Computed values

With r²SCAN, we obtain for RbNdZnO3 (C2/m) a density of 5.26 g/cm³ and an energy above competing phases of 82 meV/atom.
Calculations on Mn2FeBe3 (C2/m) with r²SCAN yield a density of 5.44 g/cm³, an energy above competing phases of 60 meV/atom, a cohesive energy of 3.87 eV/atom and a states at Fermi level of 0.34 per eV per atom.
Calculations on LiMgHfH5 (P3m1) with r²SCAN yield a density of 4.79 g/cm³, an energy above competing phases of 41 meV/atom, a cohesive energy of 3.05 eV/atom and a states at Fermi level of 0.08 per eV per atom.
Calculations on rubidium lead bromide (RbPbBr3) (Pnma) with r2SCAN+rVV10 yield a density of 5.11 g/cm³ and a cohesive energy of 3.13 eV/atom.
With GGA-PBE, we obtain for Eu2SeS (R-3m) a density of 6.45 g/cm³, an energy above competing phases of 7 meV/atom, a cohesive energy of 4.50 eV/atom and a states at Fermi level of 0.46 per eV per atom.
Calculations on A-site-ordered spinel CuInCr4S8 with r²SCAN yield a density of 4.17 g/cm³, an energy above competing phases of -42 meV/atom and a cohesive energy of 4.11 eV/atom.
Calculations on ScW2Re3B4 (Pmmm) with r²SCAN yield a density of 14.71 g/cm³, a cohesive energy of 7.05 eV/atom and a states at Fermi level of 0.48 per eV per atom.
With r2SCAN+U, we obtain for CoCrO(PO4) (C2/c) a density of 4.26 g/cm³ and an energy above competing phases of 11 meV/atom.
Calculations on LuAlCO (P63mc) with r²SCAN yield a density of 7.52 g/cm³, an energy above competing phases of -1 meV/atom and a cohesive energy of 6.48 eV/atom.
With r2SCAN+rVV10, we obtain for AgZr2Se4 (P2/m) a density of 6.11 g/cm³, a cohesive energy of 4.96 eV/atom and a states at Fermi level of 0.39 per eV per atom.
Calculations on Ca3Zn4Ga7 (Immm) with r²SCAN yield a density of 5.49 g/cm³, an energy above competing phases of 57 meV/atom, a cohesive energy of 2.67 eV/atom and a states at Fermi level of 0.28 per eV per atom.
With r²SCAN, we obtain for PrCuS2 (P21/c) a density of 5.50 g/cm³ and an energy above competing phases of -33 meV/atom.